{"formula": "tetragonal ZnFeO2", "sg": "P-4m2, #115", "xc": "r2SCAN+U", "conventional cell volume [Å³]": 48.48, "number of atoms in the cell": 4}
{"formula": "monoclinic Au2Ir2Te5", "sg": "C2/m, #12", "xc": "r2SCAN+rVV10", "conventional cell volume [Å³]": 861.5, "number of formula units Z": 4}
{"formula": "rhombohedral Li7BiO6", "sg": "R3, #146", "xc": "GGA-PBEsol", "conventional cell volume (hexagonal axes) [Å³]": 413.6, "number of atoms in the cell": 42, "volume per atom [Å³]": 9.848}
{"formula": "SrBiO2I", "sg": "C2/m", "xc": "r2SCAN+rVV10", "conventional cell volume (20 atoms) [Å³]": 454.2}
{"formula": "BeSnP2", "sg": "I-42d", "xc": "r²SCAN", "conventional cell volume [Å³]": 318.4, "number of atoms in the cell": 16}
{"formula": "tetragonal Na2BaNCl", "sg": "P4/mmm, #123", "xc": "PET-OMat-S (machine-learned potential)", "conventional cell volume [Å³]": 124.7, "number of formula units Z": 1}
{"formula": "monoclinic InAl3As2P2", "sg": "C2, #5", "xc": "GGA-PBEsol", "conventional cell volume [Å³]": 363.6, "number of formula units Z": 2}
{"formula": "monoclinic InTeCl", "sg": "P21/c, #14", "xc": "r2SCAN+rVV10", "conventional cell volume (Z = 8) [Å³]": 741.8}
{"formula": "rhombohedral CdAlGe3Si3AsS", "sg": "R3m, #160", "xc": "r²SCAN", "conventional cell volume (hexagonal axes, 30 atoms) [Å³]": 671.7}
{"formula": "monoclinic YScHf2O7", "sg": "C2, #5", "xc": "MACE-MPA-0+D3(BJ) (machine-learned potential)", "conventional cell volume [Å³]": 335.4, "number of formula units Z": 2}
{"formula": "monoclinic Ba2LaNbO6", "sg": "C2/m, #12", "xc": "PET-OMAD-S+D3(BJ) (machine-learned potential)", "conventional cell volume [Å³]": 314.5, "number of atoms in the cell": 20}
{"formula": "monoclinic Sr2MgAl3", "sg": "Cm, #8", "xc": "HSE", "conventional cell volume (Z = 2) [Å³]": 322.3, "volume per atom [Å³]": 26.85}
{"formula": "cubic Ti3MoN4", "sg": "Pm-3m, #221", "xc": "r²SCAN", "conventional cell volume (8 atoms) [Å³]": 77.04}
{"formula": "tetragonal Ni2CuZn", "sg": "P4/mmm, #123", "xc": "r²SCAN", "conventional cell volume [Å³]": 44.80, "number of formula units Z": 1}
{"formula": "orthorhombic VRu3", "sg": "Cmcm, #63", "xc": "PET-OMAD-S (machine-learned potential)", "conventional cell volume [Å³]": 210.7, "number of formula units Z": 4, "volume per atom [Å³]": 13.17}
{"formula": "monoclinic Cs2ThAu2Se4", "sg": "C2/m, #12", "xc": "GGA-PBEsol", "conventional cell volume [Å³]": 572.7, "number of formula units Z": 2}
{"formula": "tetragonal InSc2N3", "sg": "I-4m2, #119", "xc": "DFT-LDA", "conventional cell volume [Å³]": 171.4, "number of atoms in the cell": 12}
{"formula": "rhombohedral AgSbO3", "sg": "R-3c, #167", "xc": "r²SCAN", "conventional cell volume (hexagonal axes) [Å³]": 357.4, "number of formula units Z": 6, "volume per atom [Å³]": 11.91}
{"formula": "tetragonal GeInSbTe4", "sg": "I-4m2, #119", "xc": "DFT-LDA", "conventional cell volume (14 atoms) [Å³]": 420.0}
{"formula": "pyrochlore Pr2Hf2O7", "xc": "r²SCAN", "conventional cell volume [Å³]": 1234, "number of atoms in the cell": 88, "volume per atom [Å³]": 14.02}
{"formula": "monoclinic LiReO4", "sg": "P2/c, #13", "xc": "r2SCAN+rVV10", "conventional cell volume [Å³]": 128.4, "number of formula units Z": 2}
{"formula": "tetragonal Sr2TiZrO6", "sg": "P4/mmm, #123", "xc": "MACE-MPA-0 (machine-learned potential)", "conventional cell volume [Å³]": 134.9, "number of formula units Z": 1}
{"formula": "rhombohedral SrCaPt3O8", "sg": "R3m, #160", "xc": "DFT-LDA", "conventional cell volume (hexagonal axes, 39 atoms) [Å³]": 519.1, "volume per atom [Å³]": 13.31}
{"formula": "monoclinic BaTe4O9", "sg": "C2/c, #15", "xc": "B3LYP", "conventional cell volume [Å³]": 2078, "number of formula units Z": 8, "volume per atom [Å³]": 18.55}
{"formula": "GdBiS3", "sg": "Pnma", "xc": "r2SCAN+rVV10", "conventional cell volume (Z = 4) [Å³]": 468.0}
{"formula": "hexagonal SrB2O3F2", "sg": "P63cm, #185", "xc": "r²SCAN", "conventional cell volume (16 atoms) [Å³]": 157.4}
{"formula": "tetragonal MnRhSn4", "sg": "I422, #97", "xc": "r²SCAN", "conventional cell volume (12 atoms) [Å³]": 242.2}
{"formula": "hexagonal PdCu6Ge", "sg": "P-6m2, #187", "xc": "r²SCAN", "conventional cell volume [Å³]": 99.13, "number of atoms in the cell": 8}
{"formula": "NaYSiS4", "sg": "P21/m", "xc": "r²SCAN", "conventional cell volume [Å³]": 315.8, "number of formula units Z": 2}
{"formula": "ScSbTe", "sg": "P4/nmm", "xc": "r2SCAN+rVV10", "conventional cell volume [Å³]": 151.5, "number of atoms in the cell": 6, "volume per atom [Å³]": 25.25}
{"formula": "Ga2SeS2", "sg": "Cm", "xc": "PET-MAD-S 1.6 (machine-learned potential)", "conventional cell volume (Z = 4) [Å³]": 502.7}
{"formula": "orthorhombic Rb3TaTe2Po2", "sg": "Fmm2, #42", "xc": "r2SCAN+D3(BJ)-ATM", "conventional cell volume [Å³]": 1400, "number of atoms in the cell": 32, "volume per atom [Å³]": 43.75}